Simulation summary

Q: What does r²SCAN+rVV10, against HSE06's band edges give for a Sb dopant on a Te site in Be<sub>2</sub>TeSe (I-42d, no. 122)?
A: The defect acceptor level above the valence band edge is 0.96 eV and the energy separation between the deepest defect level and the nearest band edge is 0.96 eV.

Q: What does r²SCAN, against HSE06's band edges give for interstitial N in Cd2GeAs4 (Pnma)?
A: The defect acceptor level above the valence band edge is 0.34 eV and the energy separation between the deepest defect level and the nearest band edge is 0.32 eV.

Q: What does r²SCAN, against HSE06's band edges give for an In dopant on a Sn site in Zn<sub>2</sub>SnSiN<sub>4</sub> (Pmn2<sub>1</sub>, no. 31)?
A: The defect acceptor level above the valence band edge is 0.48 eV and the energy separation between the deepest defect level and the nearest band edge is 0.48 eV.

Q: What does r²SCAN+rVV10, against HSE06's band edges give for a Pb dopant on a Te site in GeAs<sub>4</sub>Te<sub>7</sub> (P-3m1, no. 164)?
A: The defect acceptor level above the valence band edge is 0.19 eV and the energy separation between the deepest defect level and the nearest band edge is 0.19 eV.

Q: What does r²SCAN, against HSE06's band edges give for a Zn dopant on an Y site in CaFe2O4-type strontium yttrium oxide?
A: The defect acceptor level above the valence band edge is 1.13 eV and the energy separation between the deepest defect level and the nearest band edge is 1.13 eV.